DFT results

With PBE+D3(BJ), we obtain for InTe (P63/mmc, no. 194) a conventional cell volume (8 atoms) of 283.4 Å³ and a volume per atom of 35.43 Å³.